When SrRhGeH in P4/nmm is calculated with r2SCAN meta-GGA, the calculated bandgap is 0.00 eV.
We ran HSE06 hybrid DFT on Ga2Mg5Bi in I4/mmm (-0.8% biaxial strain in the (001) plane) and found that its calculated bandgap is 0.00 eV.
When LiCuMn3Se4 in P-43m is calculated with HSE06 hybrid DFT, the calculated bandgap is 2.79 eV.
When the (100) surface of Ir5Rh4 in I4/mmm, No. 139 (film 4.0 angstroms in thickness) is calculated with HLE17, the calculated bandgap is 0.00 eV.